Calculations on rhombohedral CsTl2Sc3F12 (space group R-3m, no. 166) with r2SCAN meta-GGA yield a cell volume V (hexagonal axes, 54 atoms) of 1022 Å³.

With DFT (PBEsol), we obtain for rhombohedral ZnInF6 (space group R-3, no. 148) a cell volume V (hexagonal axes, 24 atoms) of 331.6 Å³ and a volume per atom of 13.82 Å³.

With DFT (PBEsol), we obtain for ZnNiN (space group P4/mmm) a cell volume V of 32.47 Å³ and a number of formula units Z of 1.

Calculations on Ir4Ni2Pd2Ge3Si5 (space group Pm) with r2SCAN meta-GGA yield a cell volume V of 229.5 Å³ and a number of formula units Z of 1.

Calculations on cubic Cu3AsSe4 (space group P-43m, no. 215) with PET-OMAD-S (machine-learned potential) yield a cell volume V (Z = 1) of 167.8 Å³ and a volume per atom of 20.97 Å³.

Calculations on tetragonal SrAl4 (space group I4/mmm, no. 139) with r²SCAN+rVV10 yield a cell volume V of 220.8 Å³ and a number of formula units Z of 2.

Calculations on orthorhombic Lu3Ga5 (space group Pnma, no. 62) with r2SCAN meta-GGA yield a cell volume V (32 atoms) of 627.2 Å³.

With r²SCAN+rVV10, we obtain for K2NaPaTe4 (space group P2/m) a cell volume V of 286.2 Å³ and a number of atoms in the cell of 8.

Calculations on tetragonal FeNi5P (space group P4/mmm, no. 123) with r2SCAN meta-GGA yield a cell volume V of 78.47 Å³ and a number of atoms in the cell of 7.

With optB86b-vdW, we obtain for monoclinic TlGeIBr2 (space group Cm, no. 8) a cell volume V of 359.2 Å³ and a number of atoms in the cell of 10.

Calculations on rhombohedral BiAlO3 (space group R3c, no. 161) with DFT (PBEsol) yield a cell volume V (hexagonal axes, 30 atoms) of 330.0 Å³.

With r2SCAN meta-GGA, we obtain for orthorhombic Ti4ZnCoN2 (space group Amm2, no. 38) a cell volume V of 191.3 Å³, a number of atoms in the cell of 16 and a volume per atom of 11.96 Å³.